First-principles data

K2NiF4-type Ca2SiO4 [I4/mmm], Si vacancy by r2SCAN with HSE06 band edges -> E_ZPL (electron capture, initial charge -3) 3.55 eV, reorganisation energy λ for electron capture by a centre of charge -3 0.97 eV, mean energy of the phonons coupled to electron capture by a center of charge -3 53 meV, lower bound on the HR factor for electron capture at charge -3 18.1, classical barrier for electron capture by multiphonon emission at a center of charge -3 1.72 eV, vertical emission energy for radiative electron capture by the -3 state 2.58 eV
CaO6Sc2Ti [R3], Ti on the Sc site (Ti(Sc)), site 3a: 0 0 0.22 by r2SCAN with HSE06 band edges (remark: further charges may be stable) -> zero-phonon line energy E_ZPL for capture of a hole by the defect with charge 0 4.21 eV, relaxation energy for hole capture in charge state 0 0.69 eV, average phonon energy for hole capture in charge state 0 76 meV, HR factor S, lower limit (h⁺ capture, charge state 0) 9.1, classical barrier ΔE_b for non-radiative hole capture in the 0 charge state 4.52 eV, free-to-bound emission peak (radiative hole capture, initial q = 0) 3.52 eV
BeMgSe2 [I-42d], Li-for-Mg substitution (Li(Mg)) by r2SCAN with HSE06 band edges (remark: further charges may be stable) -> E_ZPL (electron capture, initial charge 0) 2.86 eV, reorganisation energy λ for electron capture by a centre of charge 0 0.52 eV, mean energy of the phonons coupled to electron capture by a center of charge 0 40 meV, lower bound on the HR factor for electron capture at charge 0 12.9, classical barrier for electron capture by multiphonon emission at a center of charge 0 2.64 eV, vertical emission energy for radiative electron capture by the 0 state 2.34 eV
Ca4Nb2O9 [P21/c], N on O's site, site 4e at 0.48 0.21 0.22 by r2SCAN with HSE06 band edges (remark: further charges may be stable) -> E_ZPL (electron capture, initial charge 0) 2.87 eV, reorganisation energy λ for electron capture by a centre of charge 0 1.32 eV, mean energy of the phonons coupled to electron capture by a center of charge 0 58 meV, lower bound on the HR factor for electron capture at charge 0 22.8, classical barrier for electron capture by multiphonon emission at a center of charge 0 0.45 eV, vertical emission energy for radiative electron capture by the 0 state 1.55 eV